First-principles data

Calculations on Zn4MnS5 [Cm] with r2SCAN yield a mean Bader effective charge QB of Zn of 0.97 e, a mean Bader effective charge QB of Mn of 1.22 e and a mean Bader effective charge QB of S of -1.02 e. Calculations on Ti2Y2O5S2 [No. 139] with HSE06 with spin–orbit coupling yield an intrinsic a-axis conductivity per unit relaxation time (σa/τ) at T = 900 K of 9.3e-05 ×10¹⁸ per Ω m s. Calculations on Ga7Co5Zr [No. 44] with r2SCAN yield a Zr 4d PDOS at EF (states/eV/Zr atom) of 0.78, a Co 3d PDOS at EF (states/eV/Co atom) of 0.78, a Ga 4s PDOS at EF (states/eV/Ga atom) of 0.033 and a Ga 4p PDOS at EF (states/eV/Ga atom) of 0.16. With r2SCAN, we obtain for Ga2MgSiN4 [No. 148] an average volume per atom of 16.3 A^3/atom. Calculations on a film of Al(001) on SrF2(111) (fluorite type) with r2SCAN+rVV10 (remark: this method failed a lab check: a work of adhesion's change between two substrates) yield an interfacial cleavage energy of 0.40 J m⁻², a Wad (capped at 2γ_metal) of 0.40 J m⁻² and a contact angle of 132 deg. Calculations on Pd7Ca2P4 [No. 31] with r2SCAN yield a ρ × λ (worst axis) of 35.5 ×10⁻¹⁶ Ω m². Calculations on IrNaS2 [No. 160] with mBJ yield an average electron effective mass of 0.53 m_e. With r2SCAN+rVV10, we obtain for CuYCa [No. 63] a density of 3.79 g/cc, an energy above the convex hull of competing phases of 50 meV per atom, a cohesive energy of 3.67 eV per atom and a D(EF) of 0.98 per eV per atom. With PBEsol, we obtain for NaHHfF6 [No. 1] a lowest optical phonon frequency at Γ (imaginary shown as negative) of 69.78 cm⁻¹, an average ε∞ of 2.029 and a polarization-averaged long-wavelength refractive index of 1.425. Calculations on RuOsN4 [No. 31] (2 + 2 superlattice) with PBEsol yield a compression modulus of 363 GPa. With r2SCAN, we obtain for Ga3NbZr4 [No. 140] a compression modulus of 123 GPa. With r2SCAN, we obtain for ThSiH [No. 63] a reflectance at 450 nm of 43 %, a reflectance at 550 nm of 46 %, a reflectance at 633 nm of 51 % and a reflectance at 650 nm of 53 %.